First-principles data

La₂Sr₂O₅ (110) (space group Cmce) by r²SCAN → H adsorption energy at an anion site 0.11 eV
hexagonal perovskite Ta₄Ba₅O₁₅ (0001) by r²SCAN → H adsorption energy at an anion site 0.97 eV